Computed values

| formula | symmetry | system | theory | remark | result |
|---|---|---|---|---|---|
| AgI | P-3m1 | (01-11) surface | r²SCAN+rVV10 | - | surface energy γ 0.2 J/m^2 |
| TaPd | P4/nmm | - | DFT-r2SCAN | - | formation energy -0.4 eV atom⁻¹ |
| Fe3Cu | P4/mmm | on the lattice of Fe3Ir | DFT-r2SCAN | - | electronic DOS in a window of about ±0.2 eV centered on the Fermi energy 0.865 states/eV per atom; avg. Fermi velocity vF 2.829 10⁵ m/s; spin polarization near the Fermi level -68.51 %; largest local magnetic moment (spin contribution) 2.954 Bohr magnetons |
| Ca2GeO4 | Pnma | point defect Ca_i | r²SCAN with HSE06 band edges | further charges may be stable | transition level (+2/0) above Ev 4.13 eV; transition level (+2/0) below Ec 1.33 eV |